Simulation summary

According to DFT (LDA), a two-dimensional (2D) nanosheet of MoSeTe (P-3m1, #164) (2 layers) has a cleaving energy of 0.24 J/m2.

At the DFT (r2SCAN) level, Zr4CuGe (I422, #97) shows a formation energy per atom of -0.44 eV atom⁻¹.

At the PET-OMat-S+D3(BJ) (machine-learned potential) level, LiBGeSe4 (I-4, #82) shows an elastic stiffness c44 of 26.49 GPa, a VRH Poisson's ratio of 0.301, a polycrystalline P-wave velocity of 3.618 km s⁻¹, a transverse acoustic velocity vT in polycrystalline form of 1.930 km s⁻¹ and a ΘD (elastic) of 229.3 K.

According to DFT (r2SCAN), antiperovskite La3AlN (Pm-3m) (on the lattice of La3InN) has an e-ph coupling constant of 0.362 and an electronic mean free path ℓ at room temperature of 6.039 nm.